Simulation summary

crystal; space group; case; method; remark; result
Sr2Cu2Zn3; C2/m; -; r2SCAN; -; "absolute value of eQV_zz/h at the copper nucleus 26.5 MHz; highest nuclear quadrupole resonance frequency of copper 13.4 MHz"
BaMn2O(PO4)2; C2; -; r2SCAN+U and HSE06; signs depend on the cell's orientation; "piezoelectric stress coefficient e34 -0.08 C m⁻²; piezoelectric stress coefficient e36 0.16 C m⁻²"
Al2MoO6 (100); P4_2/mnm, No. 136; 4.5-Å-thick slab; PBEsol; -; surface energy 1.09 J/m^2
triarsenic acid (101); P-1, No. 2; -; r2SCAN+rVV10; -; surface energy 0.55 J/m^2
Mg3Au2Ag; P4/mmm, No. 123; -; PBEsol; -; "lowest Γ-point phonon frequency excluding acoustic modes (imaginary reported as negative) 61.12 cm^-1; ρph(300 K) in the ab plane 5.904 μΩ-cm; phonon resistivity ρph parallel to c at room temperature 6.386 μΩ-cm; λep 0.327; electronic mean free path ℓ at room temperature 16.85 nm"
LaPt3Si2; C2/m, No. 12; -; r2SCAN; -; formation energy from the elements -1.04 eV atom⁻¹
Si5CGe4; Cm, No. 8; -; PET-MAD-S 1.6 (machine-learned potential); -; "Hill shear modulus 61.15 GPa; polycrystalline Young's modulus (Hill) 150.2 GPa; Poisson's ratio (Voigt–Reuss–Hill average) 0.228; empirical Vickers hardness estimate 9.234 GPa; longitudinal acoustic velocity (polycrystalline average) 6.662 km/s; polycrystalline shear wave velocity 3.955 km/s"
PaSi2; P6/mmm, No. 191; -; r2SCAN; -; "mean Pa Bader volume 20.6 Å³; mean Si Bader volume 17.3 Å³"
ZnCdHg3STe4; Cm, No. 8; -; HISS+SOC; -; CBM effective mass 0.06 m_e
cobalt(III) sulfate; Pbcn, No. 60; -; r2SCAN+U; -; calculated minimum direct energy gap 1.32 eV
CuMgPtO4; Imma, No. 74; -; r2SCAN; -; "minimum copper–oxygen bond distance d_min 1.97 Å; minimum magnesium–oxygen bond distance d_min 1.98 Å; minimum platinum–oxygen bond distance d_min 2.02 Å"
Ba3YTi2O8; P-1; -; r2SCAN+U shifted to the HSE06 gap; -; "static refractive index n(0) 2.24; high-frequency dielectric constant 5.01; refractive index at 589 nm 2.00; birefringence Δn at long wavelengths 0.237; Δn(589 nm) 0.564; energy at which direct absorption first reaches 1 per micrometre 1.08 eV"